Computed values

PBEsol gives orthorhombic HfMoO$_5$ (Pmn2$_1$, no. 31) a volume of the conventional unit cell of 197.9 Å³, a number of formula units Z of 2 and a volume per atom of 14.14 Å³.
PBEsol gives orthorhombic ordered Sc$_{0.25}$In$_{0.5}$Al$_{0.25}$N (Cmmm, no. 65) a volume of the unit cell (16 atoms) of 179.5 Å³.
r2SCAN+rVV10 predicts that cubic CsAu$_3$Te$_3$ (Pm$\bar{3}$n, no. 223) has a unit cell volume of 451.6 Å³ and a number of formula units Z of 2.
r2SCAN+rVV10 gives monoclinic C$_5$H$_9$NO$_3$ (P2$_1$/c, no. 14) a conventional cell volume (72 atoms) of 573.1 Å³.
LAK predicts that klockmannite CuSe has a volume of the unit cell (Z = 6) of 254.2 Å³.
r2SCAN+SOC predicts that rhombohedral CsK$_2$Cu$_3$As$_2$ (R$\bar{3}$m, no. 166) has a unit cell volume (hexagonal axes) of 623.4 Å³ and a number of formula units Z of 3.
r2SCAN+rVV10 predicts that hexagonal VPtNi (P$\bar{6}$m2, no. 187) has a unit cell volume of 38.27 Å³, a number of formula units Z of 1 and a volume per atom of 12.76 Å³.
r2SCAN gives VRuSi (Pnma) a volume of the conventional unit cell (12 atoms) of 163.9 Å³.
PBE gives thortveitite-type Y$_2$Si$_2$O$_7$ a cell volume V (Z = 2) of 293.1 Å³.
PBE predicts that KFeCl3 (Pnma) has a unit cell volume of 494.4 Å³, a number of formula units Z of 4 and a volume per atom of 24.72 Å³.
PBEsol predicts that AgHF2 (P63/mmc) has a conventional cell volume (Z = 2) of 110.5 Å³ and a volume per atom of 13.82 Å³.
r2SCAN+rVV10 predicts that orthorhombic RbAuTe (Pnma, no. 62) has a unit-cell volume of 428.4 Å³, a number of atoms in the cell of 12 and a volume per atom of 35.70 Å³.
r2SCAN predicts that cubic Cu$_3$NiTe$_4$ (P$\bar{4}$3m, no. 215) has a cell volume V (8 atoms) of 191.6 Å³.
PET-MAD-S 1.6+D3(BJ) (machine-learned potential) predicts that ScInN2 (I41/amd) has a cell volume V (16 atoms) of 188.9 Å³.
r2SCAN+D3(BJ) gives CdZnSSe (P3m1) a volume of the unit cell (12 atoms) of 284.0 Å³ and a volume per atom of 23.67 Å³.
r2SCAN+rVV10 predicts that Ca2Al2S5 (P-3m1) has a unit cell volume of 200.9 Å³, a number of atoms in the cell of 9 and a volume per atom of 22.32 Å³.
MACE-MPA-0 (machine-learned potential) predicts that CsCl-type RhHf has a unit-cell volume (2 atoms) of 35.06 Å³.
PBEsol predicts that VAl2 (P6/mmm) has a unit cell volume (Z = 1) of 43.19 Å³.
SevenNet-0+D3(BJ) (machine-learned potential) predicts that monoclinic Ba$_2$Si$_3$O$_8$ (P2$_1$/c, no. 14) has a unit cell volume (52 atoms) of 825.5 Å³.
PBE+D3(BJ)+SOC gives cubic BaF$_2$ (Fm$\bar{3}$m, no. 225) a unit cell volume of 234.5 Å³, a number of atoms in the cell of 12 and a volume per atom of 19.54 Å³.
r2SCAN predicts that Li4MgZn3N4 (P-43m) has a conventional cell volume (12 atoms) of 116.5 Å³.
r2SCAN+rVV10 gives trigonal NiZnAsBr (P$\bar{3}$m1, no. 164) a unit-cell volume of 164.2 Å³ and a number of formula units Z of 2.
PET-OMAD-S (machine-learned potential) gives tetragonal Zr$_2$GaSb$_3$ (P$\bar{4}$m2, no. 115) a unit cell volume (Z = 1) of 131.4 Å³ and a volume per atom of 21.90 Å³.
PBEsol predicts that Nb$_2$AlC MAX phase (P6$_3$/mmc, no. 194) has a volume of the unit cell (Z = 2) of 114.6 Å³.